formula	symmetry	theory	largest Pockels coefficient [pm/V]	largest n3r [pm/V]	largest n3r over the permittivity along the field [pm/V]
LiZn(CO3)(OH)	Pmn21, #31	r²SCAN	3.33	13.0	2.80
AlF9In2	P321, #150	r²SCAN	0.36	1.01	0.18
AsSe2Te	P1, #1	r2SCAN and r2SCAN+rVV10	8.93	182	19.7
BaBi2MgSr	Cmc21, #36	r2SCAN and r2SCAN+rVV10	2.08	67.8	3.83
CsTlBr4 (cesium tetrabromothallate(III))	P212121, #19	r2SCAN and r2SCAN+rVV10	5.07	34.3	4.57
B3O6Sb	C2, #5	r²SCAN	6.38	38.4	3.77
In2MgO6Sn	R3, #146	r²SCAN	1.45	12.0	0.98
BaB4O7 (barium tetraborate)	Pmn21, #31	r²SCAN	0.73	4.09	0.43
Ga2GeO4	Ama2	r²SCAN	4.88	34.1	3.23
S4SnZn2	I-42m, #121	r²SCAN	4.00	53.7	6.21
BiInO3 (bismuth indate)	C2/c, #15	r²SCAN	0.00	0.00	0.00
BiGaTe	Pm, #6	r2SCAN and r2SCAN+rVV10	3.13	87.2	8.73
Sm3AgSiS7	P63	r²SCAN	1.26	22.1	1.41
Ag6S8TaV	P-4m2, #115	r2SCAN and r2SCAN+rVV10	0.26	2.95	0.55
tetragonal sodium thiophosphate	-	r²SCAN	2.62	19.9	2.22
Bi3(Se2O5)(SeO3)3F	P21	r²SCAN	2.41	18.7	1.19
HgMgP4Si2	I-4, #82	r²SCAN	4.00	122	9.64
GaP3O9 (gallium metaphosphate)	Cc, #9	r²SCAN	0.64	2.70	0.47
Ta12MoO33	C2	r²SCAN	0.27	2.62	0.08
anti-Ruddlesden–Popper Bi2Ca4O	-	r2SCAN+rVV10	0.00	0.00	0.00
NbO6ScSn	P42nm, #102	r²SCAN	4.07	48.3	1.94
Li4Nb3O12Ta	R3, #146	r²SCAN	27.0	282	10.4
NO3Br	P212121	r2SCAN and r2SCAN+rVV10	0.30	2.24	0.86
MoS4W	Amm2, #38	r2SCAN and r2SCAN+rVV10	0.39	19.9	1.48